We ran r2SCAN meta-GGA on InAlO$_3$ [Pnma] (at 600 K) and found that its lattice thermal conductivity is 3.6 W/(m K), its isotopically pure lattice thermal conductivity is 3.6 W/(m K), its lattice thermal conductivity in 100 nm grains is 3.0 W/(m K), its lattice thermal diffusivity is 0.93 mm²/s, its isochoric heat capacity is 3.87 MJ/(m³ K) and its heat capacity weighted anharmonic linewidth percent of frequency is 4.4.